Calculated properties

SnGe₃S₂Te₂ [Pm] by rev-vdW-DF2 → unit cell volume (8 atoms) 207.4 Å³
beta-ZrNCl by r²SCAN+rVV10 → unit-cell volume (hexagonal axes) 311.4 Å³, number of atoms in the cell 18, volume per atom 17.30 Å³
Al3InSb2Bi2 [Fmm2] by PET-OMat-S (machine-learned potential) → volume of the unit cell 1066 Å³, number of atoms in the cell 32
Nb₃PdH₃ [P4/mmm] by DFT-PBE → cell volume (Z = 1) 75.46 Å³
YHfNb₂Ge₂ [P4mm] by BEEF-vdW → cell volume (Z = 1) 118.9 Å³
Cu4Bi4Hf2O8SeS3 [Amm2] by DFT-PBEsol → unit-cell volume (44 atoms) 633.3 Å³
3C-Ag by DFT-PBEsol → unit cell volume 66.68 Å³, number of atoms in the cell 4
HfW₂O₈ [P-3m1] by HSE06+D3 → cell volume 183.1 Å³, number of formula units Z 1, volume per atom 16.64 Å³
Ag₂CuGa₂ [I4mm] by DFT-PBEsol (remark: doubtful: it relaxed to a cell whose proportions differ from the given one's by over 8%) → conventional cell volume (Z = 2) 154.0 Å³
Lu₃ScC₂F₄ [Cm] by DFT (r2SCAN) → unit-cell volume 265.7 Å³, number of atoms in the cell 20
Ca₃MgPAsI₂ [Pm] by DFT-PBEsol → unit cell volume 226.3 Å³, number of atoms in the cell 8
CaSnSb2 [I4/mcm] by r²SCAN+rVV10 → unit cell volume (16 atoms) 462.2 Å³, volume per atom 28.89 Å³
BaCa₂Bi₂ [P-3m1] by DFT-PBEsol → unit cell volume 196.4 Å³, number of formula units Z 1
Pb4HfZr3O12 [I4mm] by DFT-PBEsol → unit-cell volume 572.6 Å³, number of formula units Z 2
Cr3SnO8 [C2/m] by MACE-MPA-0 (machine-learned potential) → volume of the unit cell (24 atoms) 257.3 Å³
GaAlN2 [R-3m] by DFT (LDA) → unit cell volume (hexagonal axes, 12 atoms) 104.8 Å³, volume per atom 8.736 Å³
Ag₂CdSiTe₃Se [P1] by DFT (r2SCAN) → cell volume (Z = 1) 240.6 Å³
Pb₂FeNbO₆ [P4/mmm] by DFT-PBE (remark: not the ground state) → unit cell volume (Z = 1) 130.4 Å³, volume per atom 13.04 Å³
Ca₄Lu₂O₇ [P-1] by DFT (r2SCAN) → unit cell volume 186.0 Å³, number of atoms in the cell 13, volume per atom 14.31 Å³
TiPdZn6 [C2/m] by DFT-PBEsol → cell volume 226.7 Å³, number of atoms in the cell 16
Na2FeO3 [Cmc21] by r²SCAN+U → volume of the conventional unit cell 291.4 Å³, number of formula units Z 4
Cu₃Se₂ [R3m] by DFT (r2SCAN) → unit cell volume (hexagonal axes, Z = 3) 268.4 Å³
TiVO₄ [I4₁md] by SevenNet-l3i5 (machine-learned potential) → unit cell volume (24 atoms) 252.3 Å³
Mn2Fe3Ni5 [P2/m] by MACE-MPA-0 (machine-learned potential) → conventional cell volume (10 atoms) 115.8 Å³, volume per atom 11.58 Å³
rhombohedral PrNiO₃ by DFT (r2SCAN) → cell volume V (hexagonal axes, Z = 6) 332.7 Å³, volume per atom 11.09 Å³
kesterite Ag₂ZnGeS₄ by DFT (LDA) → unit-cell volume 324.0 Å³, number of formula units Z 2
MgCdZnO₃ [R3m] by DFT (r2SCAN) → cell volume (hexagonal axes, Z = 3) 237.8 Å³
CoFeGe₂O₆ [C2/c] by r²SCAN+U → unit cell volume 450.0 Å³, number of atoms in the cell 40
Ge₃SeS₂ [P3m1] by DFT (r2SCAN) → cell volume (Z = 1) 133.9 Å³
YAlF6 [R-3] by DFT (r2SCAN) → unit cell volume (hexagonal axes) 351.4 Å³, number of atoms in the cell 24
Pd2Si [P4/nmm] by DFT-PBEsol → cell volume V (Z = 2) 85.92 Å³, volume per atom 14.32 Å³
Mg₄TaNbN₆ [C2] by DFT (LDA) → unit cell volume 289.0 Å³, number of formula units Z 2, volume per atom 12.04 Å³